r2SCAN gives FeF$_{2}$ (space group C2/m) a unit cell volume of 209.3 Å³, a number of atoms in the cell of 18 and a volume per atom of 11.63 Å³.

r2SCAN+rVV10 gives Ba$_{3}$Ge$_{2}$P$_{4}$ (space group C2/c) a unit cell volume of 1027 Å³ and a number of formula units Z of 4.